At the r2SCAN level, Ba₂Ag₃InSn₄ (P4̄m2) shows a volume of the unit cell (Z = 1) of 279.9 Å³.

According to r2SCAN, μ-Ta₆Co₇ has a unit cell volume (hexagonal axes, Z = 3) of 524.9 Å³.